First-principles data

HSE06 + spin-orbit coupling predicts that conduction electrons in BiSO3F [P2_1/m, No. 11] has a 600 K Seebeck coefficient when doped to 1e+18 carriers per cubic centimeter of -672 μV/K, a 600 K Seebeck coefficient when doped to 1e+19 carriers per cubic centimeter of -474 μV/K, a 600 K Seebeck coefficient when doped to 1e+20 carriers per cubic centimeter of -280 μV/K and a 600 K Seebeck coefficient when doped to 1e+21 carriers per cubic centimeter of -116 μV/K. r2SCAN + spin-orbit coupling gives p-type conduction in InAgGeSe4 [I-4, No. 82] a 600 K Seebeck coefficient when doped to 1e+18 carriers per cubic centimeter of 735 μV/K, a 600 K Seebeck coefficient when doped to 1e+19 carriers per cubic centimeter of 538 μV/K, a 600 K Seebeck coefficient when doped to 1e+20 carriers per cubic centimeter of 349 μV/K and a 600 K Seebeck coefficient when doped to 1e+21 carriers per cubic centimeter of 179 μV/K. r2SCAN + spin-orbit coupling predicts that p-type conduction in Ti3Bi6TeO18 [P1, No. 1] (remark: The holes are so heavy that they may hop rather than move in bands, which the calculation assumes) has a 600 K Seebeck coefficient when doped to 1e+18 carriers per cubic centimeter of 793 μV/K, a 600 K Seebeck coefficient when doped to 1e+19 carriers per cubic centimeter of 595 μV/K, a 600 K Seebeck coefficient when doped to 1e+20 carriers per cubic centimeter of 396 μV/K and a 600 K Seebeck coefficient when doped to 1e+21 carriers per cubic centimeter of 195 μV/K. r2SCAN + spin-orbit coupling predicts that p-type conduction in ZrBi2CaO6 [R3, No. 146] (remark: The holes are so heavy that they may hop rather than move in bands, which the calculation assumes) has a 600 K Seebeck coefficient when doped to 1e+18 carriers per cubic centimeter of 828 μV/K, a 600 K Seebeck coefficient when doped to 1e+19 carriers per cubic centimeter of 630 μV/K, a 600 K Seebeck coefficient when doped to 1e+20 carriers per cubic centimeter of 431 μV/K and a 600 K Seebeck coefficient when doped to 1e+21 carriers per cubic centimeter of 232 μV/K.